Calculated properties

At the r²SCAN+rVV10 with HSE06 band edges level, Co at the Cd position (Co_Cd) in HgCd3Se4 (space group Pmn2_1) (2a position (0, 0.83, 0.5), optimal growth conditions for forming this defect) shows a formation energy at the VBM for charge state +2 of 0.93 eV, a formation energy at the VBM for charge state +1 of 0.21 eV, a formation energy at the VBM for charge state 0 of 0.16 eV and a formation energy at the VBM for charge state -1 of 1.97 eV.